Simulation summary

r²SCAN gives Li3Yb3Sb2As (P-62m) a ρ of 6.85 g/cm3, a formation energy with respect to competing phases of 21 meV atom⁻¹, a crystal binding energy relative to isolated atoms of 3.17 eV atom⁻¹ and a total density of states (TDOS) at E$_F$ of 0.11 per eV per atom.
PBE predicts that CsCuMn3S4 (Ima2) has a ρ of 3.48 g/cm3, a formation energy with respect to competing phases of -21 meV atom⁻¹ and a crystal binding energy relative to isolated atoms of 3.90 eV atom⁻¹.
r²SCAN gives Sr2Ti3O8 (C2/m) a ρ of 4.29 g/cm3, a formation energy with respect to competing phases of 46 meV atom⁻¹ and a crystal binding energy relative to isolated atoms of 6.48 eV atom⁻¹.
r²SCAN gives Mn$_3$As$_2$ (Ibam) a ρ of 5.02 g/cm3 and a crystal binding energy relative to isolated atoms of 3.52 eV atom⁻¹.
r2SCAN+rVV10 gives beta-TeO$_3$ a ρ of 6.42 g/cm3, a formation energy with respect to competing phases of -74 meV atom⁻¹ and a crystal binding energy relative to isolated atoms of 3.78 eV atom⁻¹. In the lab, it shows a density of 5.1 g/cm³.
r²SCAN predicts that BaThO$_3$ (I4/mcm) has a ρ of 7.54 g/cm3, a formation energy with respect to competing phases of 33 meV atom⁻¹ and a crystal binding energy relative to isolated atoms of 6.90 eV atom⁻¹. In the lab, BaThO3 (perovskite type) shows a density of 7.68 g/cm³ (X-ray cell volume).
PBE predicts that BaIrO$_3$ (Pnma) has a ρ of 8.15 g/cm3, a formation energy with respect to competing phases of -12 meV atom⁻¹, a crystal binding energy relative to isolated atoms of 5.36 eV atom⁻¹ and a total density of states (TDOS) at E$_F$ of 0.61 per eV per atom. As measured, BaIrO3 (5H, C2/m) has a density of 9.08 g/cm³ (crystallographic density).
r²SCAN predicts that LaZrGe (I4/mmm) has a ρ of 6.44 g/cm3, a formation energy with respect to competing phases of 32 meV atom⁻¹, a crystal binding energy relative to isolated atoms of 5.25 eV atom⁻¹ and a total density of states (TDOS) at E$_F$ of 0.61 per eV per atom.
r2SCAN+U predicts that MgNiF$_5$ (C2/c) has a ρ of 3.67 g/cm3 and a formation energy with respect to competing phases of 43 meV atom⁻¹.
r2SCAN+rVV10 gives Sr$_3$Cu$_2$P$_2$Se (R-3m) a ρ of 4.86 g/cm3 and a crystal binding energy relative to isolated atoms of 4.29 eV atom⁻¹.
PBE gives Cd2P3I (C2/c) a ρ of 4.98 g/cm3, a formation energy with respect to competing phases of 25 meV atom⁻¹ and a crystal binding energy relative to isolated atoms of 2.45 eV atom⁻¹.
r²SCAN gives Rb$_2$Zn$_3$GaP$_4$ (C222) a ρ of 4.09 g/cm3, a formation energy with respect to competing phases of 51 meV atom⁻¹, a crystal binding energy relative to isolated atoms of 2.68 eV atom⁻¹ and a total density of states (TDOS) at E$_F$ of 0.27 per eV per atom.